First-principles data

When Ba2PtTiO6 (space group Fm-3m) is calculated with r²SCAN+U, the unit-cell volume (Z = 4) is 516.0 Å³.
When triclinic FeZn2TeO6 (space group No. 1) is calculated with r²SCAN+U, the conventional cell volume is 109.2 Å³ and the number of formula units Z is 1.
When orthorhombic Pt2GeSi (space group No. 31) is calculated with PBE, the volume of the unit cell (8 atoms) is 129.0 Å³.
When cubic Pd2YLa (space group No. 225) is calculated with PBEsol, the unit cell volume is 356.8 Å³ and the number of formula units Z is 4.